DFT results

We ran DFT (LDA) on Ti2Au2C in R-3m and found that its conventional cell volume (hexagonal axes) is 209.2 Å³ and its number of formula units Z is 3.
We ran DFT-PBEsol on ordered TiTa1.5Nb0.5Mn3 in I4mm and found that its conventional cell volume is 323.6 Å³ and its number of atoms in the cell is 24.
We ran PET-OMat-S (machine-learned potential) on Nb4Mn3Fe in Pmmm and found that its conventional cell volume is 116.0 Å³, its number of formula units Z is 1 and its volume per atom is 14.49 Å³.
When MnP-type PdSn is calculated with MACE-MPA-0 (machine-learned potential), the conventional cell volume is 159.5 Å³, the number of formula units Z is 4 and the volume per atom is 19.94 Å³.